crystal, symmetry, case, method, remark, result
monoclinic HfO2, P21/c, Sc on Hf's site next to Sc on Hf's site, DFT-HSE06, the host may rearrange around Sc_Hf–Sc_Hf(+1); the host may rearrange around Sc_Hf(+1), "complex binding energy ((Sc_Hf–Sc_Hf)• from Sc_Hf× + Sc_Hf•, positive = bound) 1.41 eV"
spinel MgGa2O4(100) surface, Fd-3m, -, r2SCAN+rVV10, -, surface electron affinity (semilocal DFT) 2.73 eV; semilocal ionisation potential IP = E_vac − EV 6.81 eV
Sr2AuGa3Ge4, P-4m2, -, DFT-r2SCAN, -, 400–700 nm absorption cross section per volume of a sphere in water in the small-particle limit 13 μm²/μm³; 700–1350 nm absorption cross section per volume of a sphere in water in the small-particle limit 5.0 μm²/μm³
NaPbGaF6, P312, -, DFT-r2SCAN, -, energy spacing of the two uppermost valence bands 1.46 eV
ordered In0.5Al0.5Se, C2/c, -, MGGAC, doubtful: the gap is so narrow that the bands may be inverted, me* 0.22 m₀
BaFe2(PO4)2, P1, -, r2SCAN+U, -, elastic stiffness C11 181 GPa; elastic stiffness C12 72.1 GPa; elastic stiffness C13 44.0 GPa; elastic stiffness C22 192 GPa; elastic stiffness C23 44.3 GPa; elastic stiffness C33 73.1 GPa
Cs5SbSe4Br2, Amm2, -, r2SCAN+rVV10, -, mean net atomic charge of Cs from Bader analysis 0.81 e; mean net atomic charge of Sb from Bader analysis 1.25 e; mean net atomic charge of Se from Bader analysis -0.91 e; mean net atomic charge of Br from Bader analysis -0.84 e
C8H6N6NiZn, C2/c, -, r2SCAN+rVV10, -, size of the Ni NMR quadrupolar coupling CQ 30.5 MHz; highest pure quadrupole resonance frequency of nickel 15.2 MHz